NiCu4Al2 (0 1 0) surface (Cm, monoclinic), 8.9 Å slab
functional: DFT (LDA)
remark: doubtful: it includes the strain energy of another functional's geometry
surface energy: 2.0 J m⁻²

Cs2PbF6 (P-3m1, trigonal), 4.5 GPa
functional: DFT-PBEsol
lowest Γ-point phonon frequency excluding acoustic modes (imaginary reported as negative): 78.20 cm⁻¹
one-third of the trace of the high-frequency dielectric tensor: 2.723
directionally averaged long-wavelength refractive index: 1.650
linear birefringence (e-ray index minus o-ray index): -0.025

Y8Ge3PSe3 (R-3m, rhombohedral)
functional: r²SCAN+rVV10
zz component of the Se electric-field-gradient tensor in its principal axis system: -3.21 ×10²¹ V/m²
EFG asymmetry parameter η at the Se site: 0.02

Pb3ZnTe4 (C2/m, monoclinic)
functional: PET-OMAD-S (machine-learned potential)
V/N: 30 Å3/atom

CrCo3As4 (Pm, monoclinic)
functional: DFT-r2SCAN
calculated energy band gap: 0.0 eV

ZnH2C4O4 (C2/c, monoclinic)
functional: DFT-r2SCAN
pressure derivative of the band gap: -89.8 meV/GPa
calculated band gap volume deformation potential: 0.64 eV
calculated volume deformation potential of the minimum direct band gap: 0.64 eV
inverse volume compressibility: 7.2 GPa

chalcopyrite MgSnSb2 (0 0 1) surface, half a plane of Sb termination above MgSn
functional: r²SCAN+rVV10
surface energy: 0.7 J m⁻²

TaTc (Pm-3m), electrons
functional: r²SCAN with spin–orbit coupling
remark: The undoped crystal's own electrons and holes change the coefficient by 10 μV/K or more up to 10²¹ per cm³ at 300 K, up to 10²¹ at 600 K and up to 10²¹ at 900 K, and the second set's often at heavier doping and lower temperature too. Those values, of which some even have their sign reversed, hang on the overlap, and on giving electrons and holes the same relaxation time. HSE06 gives these bands no gap
Seebeck coefficient α for a doping density of 1e+18/cm³ at 900 K: 9 μV/K
Seebeck coefficient α for a doping density of 1e+19/cm³ at 900 K: 9 μV/K
Seebeck coefficient α for a doping density of 1e+20/cm³ at 900 K: 8 μV/K
Seebeck coefficient α for a doping density of 1e+21/cm³ at 900 K: 7 μV/K